Computed values

Within PET-OMAD-S (machine-learned potential), Ag2CdSiSe4 (space group I-42m) is found to have a lowest optical-branch frequency at the BZ center (negative for an imaginary mode) of 33.47 cm-1.

Within DFT-r2SCAN, Zr2InN (space group P63/mmc) (at 600 K) is found to have a median group velocity of heat-carrying phonons along the direction of highest thermal conductivity of 1.7 km s⁻¹ and a τ_median of heat carriers along the axis of largest κ of 5.1 ps.

Ga_i diffusion in tetragonal strontium titanate (space group I4/mcm) (triply positive) was studied in DFT-HSE06, where its migration barrier for 3D percolation equals 0.39 eV.

Within r2SCAN+U, UCmO4 (space group R-3m) is found to have a formation energy from the elements of -3.66 eV atom⁻¹.

K2Ca2IBr5 (space group Amm2) was studied in DFT-PBEsol, where its ⟨ε∞⟩ equals 3.246 and its static refractive index n(0) averaged over directions equals 1.802.

CaPd2Sn (space group R-3m) was studied in DFT-r2SCAN, where its ρλ along the worst axis equals 16.8 ×10⁻¹⁶ Ω m².

Na2TaNbSe4 (space group P-6m2) was studied in DFT-r2SCAN, where its nearest-neighbour bond length d(Ta–Se) equals 2.62 angstrom, its nearest-neighbour bond length d(Nb–Se) equals 2.63 angstrom and its nearest-neighbour bond length d(Na–Se) equals 2.92 angstrom.

Within DFT-r2SCAN, MgCoIrAl (space group F-43m) is found to have an elastic constant C11 of 243 GPa, an elastic constant C12 of 102 GPa and an elastic constant C44 of 115 GPa.

Ti2Ni2Pt2ZnAl (space group P-4m2) was studied in DFT-r2SCAN (remark: metallic, and in good metals electrons carry most of the heat), where its K/G equals 5.30, its longitudinal elastic wave velocity (vl) equals 4.79 km s⁻¹, its shear-wave speed cs equals 1.86 km s⁻¹, its average speed of sound equals 2.11 km s⁻¹, its Debye temperature (ΘD) equals 262 K and its minimum lattice thermal conductivity κ_min equals 0.82 W m⁻¹ K⁻¹.

CoNi4Cu3 (11-20) (space group P3m1) (6.2 Å film) was studied in SevenNet-0 (machine-learned potential), where its γ_surf equals 1.74 J m-2.

the MnF2 (110) (P42/mnm)/AgCd2GaS4 (100) (Pmn21) interface was studied in r2SCAN+rVV10 with HSE06 band edges, where its VBO (film − the substrate) equals -0.65 eV and its CBO (film − the substrate) equals 1.95 eV.

Mn8Co4Si3Ge (space group P-43m) was studied in DFT-r2SCAN (remark: doubtful), where its mean density of states in a window of roughly ±0.4 eV centred on EF equals 0.487 states/eV per atom, its DOS spin polarization near EF equals 85.00 % and its maximum local spin moment equals 3.296 μB.

Ba2PdPt4Ge3 (space group P-4m2) was studied in DFT-r2SCAN, where its width of the hyperbolic region equals 0.00 eV and its ⟨ε2^inter⟩ (800–2500 nm) equals 32.

Within DFT-r2SCAN, Sc2CoNiAl (space group Imm2) is found to have a ⟨ε2^inter⟩ (800–2500 nm) of 28.

Within DFT-HSE06, RhGeO4 (space group Cmmm) (+2% uniaxial strain along [010], other dimensions held) is found to have a lowest optical-branch frequency at the BZ center (negative for an imaginary mode) of 160.8 cm-1.

Sr8BiSb3Se2 (space group C2) was studied in r2SCAN+rVV10, where its bulk modulus B0 equals 35 GPa.